Task: estimate the r2SCAN+SOC result for CaMnCoGe2 in I-4m2.
Answer: m_orb(Co) for M ∥ c 0.066 Bohr magnetons and Co orbital moment for magnetization along the a axis 0.059 Bohr magnetons